Simulation summary

According to r2SCAN, SrGe2O5 (space group C2/c) has a cell volume V (Z = 4) of 385.0 Å³ and a volume per atom of 12.03 Å³.